Computed values

Calculations on titanium monoselenide (TiSe) (Pnma) with r2SCAN yield a unit cell volume (Z = 4) of 140.5 Å³ and a volume per atom of 17.57 Å³. Calculations on TiCoAl5 (P4/mmm) with r2SCAN yield a volume of the conventional unit cell of 105.2 Å³, a number of atoms in the cell of 7 and a volume per atom of 15.03 Å³. With r2SCAN, we obtain for Sr3SnS4 (I-43m) a unit cell volume (64 atoms) of 1757 Å³. With r2SCAN+rVV10, we obtain for C$_7$H$_5$N$_3$O (P2$_1$/c) a unit cell volume of 642.6 Å³, a number of formula units Z of 4 and a volume per atom of 10.04 Å³.